Calculated properties

We ran DFT (r2SCAN) on tantalum monoarsenide in I4₁md and found that its conventional cell volume is 138.7 Å³, its number of atoms in the cell is 8 and its volume per atom is 17.34 Å³.
When Ba₂MgAsP in Cmc2₁ is calculated with r2SCAN+rVV10, the volume of the unit cell (20 atoms) is 623.2 Å³.
We ran MACE-MPA-0 (machine-learned potential) on PbSe2 in Pa-3 and found that its unit-cell volume is 383.9 Å³ and its number of formula units Z is 4.
When Pt₃Se₄ in C2/m is calculated with r2SCAN+D4, the unit cell volume is 289.4 Å³, the number of atoms in the cell is 14 and the volume per atom is 20.67 Å³.
When Al₂C in P2₁/c is calculated with DFT (r2SCAN), the volume of the conventional unit cell is 844.1 Å³ and the number of formula units Z is 22.
We ran DFT (r2SCAN) on La₅Cu₂Al in I4/mcm and found that its conventional cell volume is 913.6 Å³, its number of atoms in the cell is 32 and its volume per atom is 28.55 Å³.
We ran DFT (r2SCAN) on Zr₃Cu₄Ge₄ in Immm and found that its cell volume (Z = 2) is 345.6 Å³.
We ran DFT (PBEsol) on InAl₂N₂P in P3m1 and found that its cell volume V (6 atoms) is 91.03 Å³.
When CaMg₂Sb₂ in P3̄m1 is calculated with PET-MAD-S 1.6 (machine-learned potential), the cell volume is 142.1 Å³ and the number of formula units Z is 1.
We ran r2SCAN+rVV10 on V2Te2O9 in Fdd2 and found that its unit-cell volume is 1338 Å³, its number of formula units Z is 8 and its volume per atom is 12.87 Å³.
We ran DFT (r2SCAN) on ZrCuGa₂ in P4/mmm and found that its unit-cell volume is 63.96 Å³ and its number of atoms in the cell is 4.
We ran PET-OMat-S (machine-learned potential) on Ba₂P in Fm3̄m and found that its unit cell volume is 462.0 Å³ and its number of atoms in the cell is 12.
We ran r2SCAN+D4 on phosphorus nitride dichloride in Ibca and found that its volume of the conventional unit cell (32 atoms) is 726.7 Å³.
When Li2O2 in C2/m is calculated with DFT (r2SCAN), the volume of the conventional unit cell is 70.24 Å³, the number of formula units Z is 2 and the volume per atom is 8.780 Å³.
When Hg₃Se₂Te in P3m1 is calculated with r2SCAN-L, the unit cell volume is 389.7 Å³, the number of atoms in the cell is 12 and the volume per atom is 32.48 Å³.
When VHfPtSe₆ in P3m1 is calculated with rev-vdW-DF2, the volume of the conventional unit cell (Z = 1) is 199.4 Å³.
We ran DFT (r2SCAN) on Cs₂NaAlBr₆ in Fm3̄m and found that its volume of the conventional unit cell (Z = 4) is 1296 Å³.
When LiBeAs in P6₃mc is calculated with DFT (r2SCAN), the volume of the conventional unit cell (6 atoms) is 80.33 Å³.
When MgCd₄Se₂Te₃ in Cm is calculated with DFT (PBEsol), the cell volume (20 atoms) is 627.4 Å³ and the volume per atom is 31.37 Å³.
When CsSnBr₂Cl in Pnma is calculated with r2SCAN+rVV10, the unit cell volume (20 atoms) is 689.2 Å³ and the volume per atom is 34.46 Å³.
We ran SevenNet-0 (machine-learned potential) on Al₅GaN₄As₂ in P31m and found that its volume of the unit cell (12 atoms) is 174.0 Å³.
We ran DFT (PBEsol) on Cd₃ZnSe₄ in Cmmm and found that its unit cell volume is 344.3 Å³ and its number of formula units Z is 2.
We ran DFT (PBEsol) on GaAl₂Sb₃ in P3m1 and found that its cell volume (6 atoms) is 174.6 Å³.
When LiBiO₂ in P4mm is calculated with MACE-MPA-0+D3(BJ) (machine-learned potential), the volume of the unit cell (4 atoms) is 57.48 Å³.
We ran DFT (r2SCAN) on Sr₂IrRuFe₂Ge₄ in C222 (remark: doubtful) and found that its unit cell volume is 376.0 Å³ and its number of formula units Z is 2.
When wurtzite-derived orthorhombic zinc tin nitride in Pna2₁ is calculated with DFT (r2SCAN), the volume of the unit cell (16 atoms) is 215.5 Å³ and the volume per atom is 13.47 Å³.
When ZrTaV₄ in Cm is calculated with DFT (r2SCAN), the unit cell volume is 752.7 Å³ and the number of atoms in the cell is 48.
When Fe₂Pd₅ in C2/c is calculated with PET-OMat-S (machine-learned potential), the unit cell volume is 409.1 Å³ and the number of atoms in the cell is 28.
When YCu₄P₂ in R3̄m is calculated with DFT (r2SCAN), the unit cell volume (hexagonal axes, Z = 3) is 299.7 Å³.
We ran PET-MAD-S 1.6 (machine-learned potential) on Ta₂TiCN₂ in Amm2 and found that its unit cell volume is 136.8 Å³ and its number of atoms in the cell is 12.
When Ti₆InGa in P6̄m2 is calculated with hybrid DFT (HSE06), the cell volume (8 atoms) is 136.1 Å³.
When BST 50/50 in Fm3̄m is calculated with optB88-vdW, the volume of the conventional unit cell is 505.9 Å³ and the number of atoms in the cell is 40.